{"compound": "BaCo2Si", "space_group": "Pmmn", "method": "BLYP", "mean density of states in a window of roughly ±0.2 eV centred on EF [states/eV per atom]": 1.119, "spin polarisation in the vicinity of the Fermi level [%]": -40.49, "maximum site-projected spin moment [μB]": 1.167}
{"compound": "Y4Ru2Zn", "space_group": "R-3m", "method": "r2SCAN", "hyperbolic window width [eV]": 0.00, "mean interband ε″ (800–2500 nm)": 30}
{"compound": "MgCu2WN4", "space_group": "I-42m", "system": "-1.5% uniaxial strain along [100]", "method": "r2SCAN", "mean density of states in a window of roughly ±0.2 eV centred on EF [states/eV per atom]": 0.630, "strain energy Es [meV atom⁻¹]": 0.654, "longitudinal stress in uniaxial tension (+) or compression (−) [GPa]": -1.182}
{"compound": "(041)-oriented Y2RhB10 surface", "space_group": "Pbam", "system": "terminated by 3 B over 2 B", "method": "r2SCAN", "work function φ [eV]": 4.26}